Task: estimate the HSE06 hybrid DFT result for monoclinic ErBiCl<sub>6</sub> (space group #5) (remark: 4f levels left out).
Answer: calculated energy band gap 5.0 eV